First-principles data

DFT-r2SCAN predicts that hexagonal BeCoB (space group P6̄2m) has a density of 5.81 g/cm³ and a states at Fermi level of 0.22 per eV per atom.
DFT-r2SCAN gives tetragonal KClF₂ (space group P4/mmm) a density of 2.37 g/cm³, an energy above competing phases of 39 meV/atom and a cohesive energy of 2.75 eV/atom.
DFT-r2SCAN gives orthorhombic NbTiSrRbO₆ (space group Pmn2₁) a density of 5.31 g/cm³, an energy above competing phases of 19 meV/atom and a cohesive energy of 6.14 eV/atom.
r2SCAN+U predicts that rhombohedral V₃Li₂O₇ (space group R3) has a density of 3.84 g/cm³ and an energy above competing phases of 116 meV/atom.
DFT-r2SCAN gives CoFeO2(OH)2 (space group P21/c) a density of 5.03 g/cm³, an energy above competing phases of 38 meV/atom and a cohesive energy of 4.48 eV/atom.
r2SCAN+U predicts that Mn3F8 (space group C2/m) has a density of 3.56 g/cm³ and an energy above competing phases of 17 meV/atom.
DFT-r2SCAN predicts that SnHf₂N MAX phase has a density of 12.24 g/cm³, an energy above competing phases of 65 meV/atom, a cohesive energy of 6.28 eV/atom and a states at Fermi level of 0.37 per eV per atom.
r2SCAN+rVV10 predicts that scheelite-type NaIO4 (space group I41/a) has a density of 4.38 g/cm³ and a cohesive energy of 3.08 eV/atom. When NaIO4 (I41/a) is measured, the density is 4.174 g/cm³ (H0_4, tetragonal).